{"formula": "S4TaW", "sg": "No. 187", "xc": "rev-vdW-DF2", "cell volume [Å³]": 111.7, "number of atoms in the cell": 6, "volume per atom [Å³]": 18.61}
{"formula": "MgO4V2", "sg": "No. 74", "xc": "r2SCAN+U", "cell volume (28 atoms) [Å³]": 297.4}
{"formula": "BiCu3Mn3Sb2", "sg": "No. 156", "xc": "DFT (PBEsol)", "unit cell volume [Å³]": 165.2, "number of formula units Z": 1}
{"formula": "LN-type zinc metatitanate", "xc": "rigid-ion Morse (force field)", "volume of the conventional unit cell (hexagonal axes) [Å³]": 303.5, "number of atoms in the cell": 30}
{"formula": "Cd2Nb2Ta", "sg": "No. 139", "xc": "PET-MAD-S 1.6 (machine-learned potential)", "unit cell volume [Å³]": 192.4, "number of formula units Z": 2}
{"formula": "MoSn2", "sg": "No. 140", "xc": "HSEsol+SOC", "cell volume [Å³]": 239.8, "number of atoms in the cell": 12}
{"formula": "AuScY", "sg": "No. 107", "xc": "HSEsol", "unit cell volume [Å³]": 143.4, "number of atoms in the cell": 6}
{"formula": "GaPO4", "sg": "I-4", "xc": "DFT (PBEsol)", "unit cell volume [Å³]": 178.9, "number of atoms in the cell": 12}